First-principles data

## C10H12N4O5S2Zn (C2/c)
r2SCAN+rVV10 results
Bader partial charge averaged over Zn sites: 1.36 e
Bader partial charge averaged over C sites: 0.61 e
Bader partial charge averaged over O sites: -1.29 e
Bader partial charge averaged over N sites: -1.34 e
Bader partial charge averaged over H sites: 0.32 e
Bader partial charge averaged over S sites: 0.24 e

## Pt2Si (P31m, no. 157), Rh at the Pt position (11-fold site), 1 in 18
PBEsol results
DOS near EF (about ±0.4 eV): 0.270 states/eV per atom

## La4Sn5Si2 (P2/m)
r²SCAN results
Sn 5p electron count per atom (filled states): 2.6
occupied Sn 5p band center relative to the Fermi level: -2.55 eV
Si 3p electron count per atom (filled states): 2.8
occupied Si 3p band center relative to the Fermi level: -3.18 eV

## Zn4(C2O4)(PO4)2·2H2O (P21/c, no. 14)
r2SCAN+rVV10 results
Zn 3d electron count per atom (filled states): 10
centre of gravity of the occupied Zn 3d states with respect to the top of the valence band: -3.99 eV
H 1s electron count per atom (filled states): 0.4
centre of gravity of the occupied H 1s states with respect to the top of the valence band: -7.31 eV
C 2p electron count per atom (filled states): 1.8
centre of gravity of the occupied C 2p states with respect to the top of the valence band: -6.64 eV

## HfV2C2 (R-3m)
PET-OMAD-S (machine-learned potential) results
minimum optical phonon frequency ω_min at the Γ point (imaginary modes negative): 158.7 cm-1

## TiMn4In (F-43m, no. 216)
HSE06 results
remark: doubtful
magnetization M: 2.32 Bohr magnetons per atom

## Al3O3N (Pnma, no. 62), at 300 K
r²SCAN results
wavenumber below which vibrational modes carry 50% of the heat current: 134 cm-1
wavenumber below which vibrational modes carry 90% of the heat current: 310 cm-1

## Rb4BiF (Cmcm, no. 63)
r2SCAN+rVV10 results
formation energy: -1.28 eV per atom